According to r2SCAN, trigonal Pt6Y2Ge (P-3m1) has a wavelength (dip in reflectance) of 520 nm and a reflectance (dip in reflectance) of 50 %.

At the HSE06 level, triclinic C4H5O3F3 (P-1) shows a computed least direct gap of 6.90 eV and a computed band gap with spin-orbit coupling of 6.80 eV.

At the HSE06 with spin–orbit coupling level, conduction electrons in tetragonal VN (I41md) shows a Seebeck coefficient at 900 K (doping 1e+18 per cm³) of 104 μV/K, a Seebeck coefficient at 900 K (doping 1e+19 per cm³) of 27 μV/K, a Seebeck coefficient at 900 K (doping 1e+20 per cm³) of -313 μV/K and a Seebeck coefficient at 900 K (doping 1e+21 per cm³) of -200 μV/K.

According to r2SCAN, L10 CuAu (P4/mmm) has a shear modulus of 31 GPa and a Young's modulus of 86 GPa. As measured, CuAu (fcc, Fm-3m) has a Young's modulus of 102.97 GPa (polycrystal).

According to r2SCAN, trigonal TiPaAlO6 (P-31c) has an energy above hull of 14 meV/atom, a cohesive energy of 7.03 eV/atom, a density of 6.54 g/cm³ and a formation energy with spin-orbit coupling of -3.524 eV/atom.

According to r2SCAN, hexagonal Hg4Na6Rb (P-6m2) has a states at the Fermi level of 0.44 per eV per atom.

According to HSE06 with spin–orbit coupling, tetragonal GaReSi (P4/nmm) has a undoped Seebeck coefficient (a, 300 K) of 586 μV/K, a undoped Seebeck coefficient (a, 600 K) of 295 μV/K, a undoped Seebeck coefficient (a, 900 K) of 214 μV/K, a undoped Seebeck coefficient (c, 300 K) of -1247 μV/K, a undoped Seebeck coefficient (c, 600 K) of -795 μV/K and a undoped Seebeck coefficient (c, 900 K) of -627 μV/K.

At the r2SCAN level, U6Fe16Si7C (Fm-3m) shows a states at Fermi level with spin-orbit coupling of 1.06 per eV per atom.